DFT results

At the LDA level, NaBi₂ (space group #227) (remark: doubtful: it includes the strain energy of another functional's geometry) shows an energy of formation of -0.18 eV per atom.
At the PBEsol level, Zn₂SnSiN₄ (space group #82) (remark: without LO-TO splitting) shows a top optical phonon of 777 cm⁻¹.
At the r²SCAN level, Bi₂CuIrO₆ (space group #14) shows a nearest neighbours (Cu–O) of 1.97 Å, a nearest neighbours (Ir–O) of 1.97 Å and a nearest neighbours (Bi–O) of 2.30 Å.
According to r²SCAN shifted to the HSE06 gap, RbAlTiO₄ (space group #33) has a refractive index at 589 nm (along a) of 1.71, a refractive index at 589 nm (along b) of 1.70 and a refractive index at 589 nm (along c) of 1.71.
According to PBEsol, BeCd4Se3Te2 (space group Imm2) (at 3 GPa) has a lowest optical phonon at the zone centre (negative if imaginary) of 19.25 cm⁻¹.
At the r²SCAN level, Li2ZnSi (space group P63/mmc) shows a permittivity at 633 nm (ε1) of 15 and a permittivity at 633 nm (ε2) of 4.8.
At the r²SCAN level, Mg₃Pt₁₂Cu (space group #123) shows a nearest neighbours (Pt–Cu) of 2.73 Å, a nearest neighbours (Pt–Pt) of 2.73 Å and a nearest neighbours (Mg–Pt) of 2.77 Å.
At the PBEsol level, GaBAs₂ (space group #160) (+0.5% biaxial strain in the (10-10) plane) shows an energy relative to the unstrained cell of 0.497 meV/atom and a mean in-plane stress, positive in tension of 1.071 GPa.